{"formula": "film of bcc Cr(100) on orthorhombic FeP2(101)", "xc": "r2SCAN+rVV10", "shortest distance across the interface [Å]": 2.29, "interface dipole (ID) [eV]": -1.07}